CrPd2 [P21/m], +1.2% biaxial strain in the (001) plane by PET-OMat-S (machine-learned potential) -> volume 15.1 Å³/atom
ScAlIrO6 [#163] by r2SCAN -> mean Bader charge (Sc) 2.19 e, mean Bader charge (Al) 2.59 e, mean Bader charge (Ir) 2.28 e, mean Bader charge (O) -1.18 e
SrCuTiSe3 [#63] by r2SCAN -> electron mass (along c) 0.60 m_e, electron mass (along a) 1.7 m_e, electron mass (along b) 24 m_e
Y2Pd3PtGa4 [#115] by r2SCAN -> states at Fermi level with spin-orbit coupling 0.56 per eV per atom
Y2Rh6P [#225] by r2SCAN -> bulk modulus 183 GPa
C6H8ClNO [#14] by r²SCAN+rVV10 -> electrons per atom (filled shells, N 2p) 3.9, band centre from the valence band top (filled shells, N 2p) -8.24 eV, electrons per atom (filled shells, Cl 3p) 5.7, band centre from the valence band top (filled shells, Cl 3p) -1.60 eV
orthorhombic Al2W3O12 by HSE06 -> calculated least direct gap 6.25 eV
TaN(10-11) [P-62m]/cubic HoMg(100) interface by r²SCAN+rVV10 -> work of separation 2.96 J/m², shortest distance across 2.36 Å, contact potential 1.03 eV
BaPd2Bi2 [P21/m] by r²SCAN+rVV10 -> elastic constant (C55) 27.1 GPa, elastic constant (C66) 21.8 GPa, elastic constant (C15) 3.7 GPa
rhombohedral Ni3S2(10-11)/rhombohedral MoS2(0001) interface by r²SCAN+rVV10 -> shortest distance across 2.42 Å, interface dipole -0.141 eV
Y8Ge3Se3S [#166] by r²SCAN+rVV10 -> states at the Fermi level 0.33 per eV per atom
PbBiCu4FeS6 [#26] by HSE06 -> calculated least direct gap 1.49 eV, calculated band gap with spin-orbit coupling 1.31 eV
BaAgAl6 [P4/mmm] by r2SCAN -> mean interband ε2 from 800 to 2500 nm 28
Na2CeCdO4 [P2/m] by r2SCAN -> rms displacement at 298 K (Cd, a) 0.074 Å, rms displacement at 298 K (Cd, b) 0.082 Å, rms displacement at 298 K (Cd, c) 0.101 Å, rms displacement at 298 K (O, a) 0.090 Å, rms displacement at 298 K (O, b) 0.091 Å, rms displacement at 298 K (O, c) 0.090 Å
La6SnO12 [#2] by r2SCAN -> elastic constant (C11) 190 GPa, elastic constant (C12) 98.2 GPa, elastic constant (C13) 87.3 GPa, elastic constant (C22) 194 GPa, elastic constant (C23) 92.6 GPa, elastic constant (C33) 209 GPa
Ca3HgCl8 [#166] by r²SCAN+rVV10 shifted to the HSE06 gap -> refractive index at 589 nm (across c) 1.81, refractive index at 589 nm (along c) 1.76